Crystal & Functional & Interfacial work of separation [J/m²] & Shortest interatomic distance across the interface [Å] & Φ(Mo$_2$B) − Φ(PrPt$_2$) [eV] \\
\hline
tetragonal Mo$_2$B(001)/cubic Laves phase PrPt$_2$(100) stack & r2SCAN+rVV10 & 3.90 & 2.64 & 0.76 \\